DFT results

ZnTa2O6 (space group Pbcn), Al on Zn's site by r2SCAN with HSE06 band edges (remark: further charges may be stable) → no. of unpaired electrons for defect charge +1 0.00, no. of unpaired electrons for defect charge 0 1
Pd6Au5Bi (space group Immm, orthorhombic) by DFT (r2SCAN) → interband part of Im ε(ω) at a photon energy of 0.5 eV 85, interband part of Im ε(ω) at a photon energy of 0.75 eV 53, interband part of Im ε(ω) at a photon energy of 1 eV 41, interband part of Im ε(ω) at a photon energy of 1.25 eV 32, interband part of Im ε(ω) at a photon energy of 1.5 eV 28, interband part of Im ε(ω) at a photon energy of 2 eV 18
Bi6VO12 (space group R-3, rhombohedral) by DFT (r2SCAN) → avg. Bader vol. (Bi) 18.0 Å³, avg. Bader vol. (V) 6.5 Å³, avg. Bader vol. (O) 13.7 Å³
Na2UO2Se2 (space group C2/m) by DFT (r2SCAN) → E_above_hull 32 meV per atom, cohesive energy (E_coh) 4.74 eV atom⁻¹, D_calc 5.38 g/cm3, ΔHf (incl. SOC) -2.142 eV atom⁻¹
BaY2Ni4Ga2 (space group C2/m) by DFT (r2SCAN) → real part of the relative permittivity at 633 nm -2.1, imaginary permittivity ε″ at 633 nm 17
Hg2GeSe4 (space group I-4, tetragonal) by HSE06 + SOC → relaxation-time-normalized electrical conductivity of the undoped crystal at 600 K 4.9e-05 ×10¹⁸ per Ω m s, relaxation-time-normalized electrical conductivity of the undoped crystal at 900 K 0.0041 ×10¹⁸ per Ω m s
EuAgSeF (space group P4/nmm, tetragonal) by DFT (r2SCAN) → intraband plasma frequency 0.72 eV, vF,rms 1.40 ×10⁵ m/s, ρ·λ 296 ×10⁻¹⁶ Ω m², minimum unscreened plasma frequency 0.61 eV, ħω_p (max) 0.77 eV, ρ0λ along the best axis 252 ×10⁻¹⁶ Ω m²
C8H10F3N3O3 (space group P-1, triclinic) by r2SCAN+rVV10 → pressure coefficient of the band gap dE_g/dP -135 meV/GPa, calculated dE_g/d ln V 1.69 eV, calculated direct band gap deformation potential ∂Eg,dir/∂ln V 1.71 eV, inverse volume compressibility 12.5 GPa